Simulation summary

compound, symmetry, theory, remark, result
tetragonal NiPd₂Ag₂Al₂, I4/mmm, DFT (r2SCAN), -, conventional cell volume (Z = 2) 202.2 Å³
PdNi12Ag3, P4/mmm, PET-OMat-S (machine-learned potential), -, conventional cell volume (16 atoms) 196.9 Å³
orthorhombic TaIr, Pmma, SevenNet-l3i5 (machine-learned potential), -, conventional cell volume (12 atoms) 194.2 Å³
Na3LiTi2Si4O14·2H2O, C2/c, DFT (r2SCAN), -, conventional cell volume 1270 Å³; number of formula units Z 4
tetragonal Sc₂WMo, P4mm, r2SCAN+SOC, -, conventional cell volume 78.58 Å³; number of formula units Z 1; volume per atom 19.65 Å³
monoclinic Hg₂MnZnS₂Se₂, Cm, hybrid DFT (HSE06), not the ground state, conventional cell volume 402.1 Å³; number of atoms in the cell 16
monoclinic SrPbO₃ (strontium metaplumbate), C2/m, hybrid DFT (HSE06), -, conventional cell volume 326.3 Å³; number of formula units Z 4
tetragonal TaP (tantalum monophosphide), I4₁md, DFT (PBE), -, conventional cell volume (8 atoms) 127.4 Å³